r2SCAN meta-GGA predicts that a neutral Ba monovacancy in CaFe2O4-type La₂BaO₄ (barium chemical potential at its upper limit) has a change of net moment of 0.0 μB.